Calculated properties

crystal & symmetry & case & functional & remark & ⟨d⟩ from the doped site to its 12 NNs [Å] \\
\hline
ZrHfSrBaO6 & P21 & Sc substitutional on Ba, 1 in 4 & PBEsol & doubtful: the result may have an error that comes from the set-up or the analysis & 2.815 \\